DFT results

Within r²SCAN+rVV10, HgGeMoBr6 (P-1) is found to have a conventional cell volume (Z = 6) of 1739 Å³. Within GGA-PBE, ordered Ta0.5Nb0.5Pt3 (P4/mmm) is found to have a conventional cell volume of 127.7 Å³ and a number of atoms in the cell of 8. HAlO2 (R3m) was studied in PET-OMAD-S (machine-learned potential), where its conventional cell volume (hexagonal axes) equals 92.70 Å³ and its number of atoms in the cell equals 12. Ba3Cu2O4F2 (I4/mmm) was studied in r2SCAN meta-GGA, where its conventional cell volume (Z = 2) equals 343.9 Å³. Within r2SCAN meta-GGA, Y3GaSe4S2 (P1) is found to have a conventional cell volume (20 atoms) of 501.2 Å³ and a volume per atom of 25.06 Å³. Within HSE06 hybrid DFT, MgHgS2 (P3m1) is found to have a conventional cell volume of 97.27 Å³ and a number of formula units Z of 1. scandium bismuth aluminum oxide (Sc2BiAlO6) (P-6m2) was studied in SevenNet-l3i5 (machine-learned potential), where its conventional cell volume (10 atoms) equals 131.3 Å³. Within Tersoff (force field), ordered Ge0.25Si0.75 (P-4m2) is found to have a conventional cell volume (4 atoms) of 82.56 Å³.